| Formula | Symmetry | Theory | Result |
|---|---|---|---|
| Sc4AgZnAl2 | R-3m | r2SCAN meta-GGA | worst-axis ρ0λ 18.2 ×10⁻¹⁶ Ω m² |
| LaHf₂Fe₉ | R3̄m, no. 166 | r2SCAN meta-GGA | worst-axis ρ0λ 26.7 ×10⁻¹⁶ Ω m²; current spin polarisation P 21 % |
| CaLaSn6 | P4/mmm | r2SCAN meta-GGA | worst-axis ρ0λ 13.4 ×10⁻¹⁶ Ω m² |
| Sr₂Pt₇In₁₂ | P6̄, no. 174 | r2SCAN meta-GGA | worst-axis ρ0λ 37.5 ×10⁻¹⁶ Ω m² |
| Ca₂MgZn₂ | C2/c, no. 15 | r2SCAN meta-GGA | worst-axis ρ0λ 21.8 ×10⁻¹⁶ Ω m² |
| Ti5Ru6In | Immm | r2SCAN meta-GGA | worst-axis ρ0λ 26.2 ×10⁻¹⁶ Ω m² |
| Ba₂Au₃Sn₅ | C2/c, no. 15 | r2SCAN meta-GGA | worst-axis ρ0λ 44.9 ×10⁻¹⁶ Ω m² |
| Li₆Ni₅O₁₀ | P1̄, no. 2 | r2SCAN+U | worst-axis ρ0λ 392 ×10⁻¹⁶ Ω m²; current spin polarisation P 100 % |
| Fe₆GaAl₅ | Cmmm, no. 65 | r2SCAN meta-GGA | worst-axis ρ0λ 48.4 ×10⁻¹⁶ Ω m² |
| V5Fe6Al | Immm | r2SCAN meta-GGA | worst-axis ρ0λ 16.5 ×10⁻¹⁶ Ω m²; current spin polarisation P 36 % |
| Zr₅Al | Cmmm, no. 65 | r2SCAN meta-GGA | worst-axis ρ0λ 16.5 ×10⁻¹⁶ Ω m² |
| SrLaMg₄Pt₂ | Amm2, no. 38 | r2SCAN meta-GGA | worst-axis ρ0λ 35.0 ×10⁻¹⁶ Ω m² |